According to HSE06, the Zn 2p3/2 level in rhombohedral titanium zinc nitride (Ti2ZnN) (space group R-3m, no. 166) has a binding energy E_B (E_F = 0) of 1018.33 eV.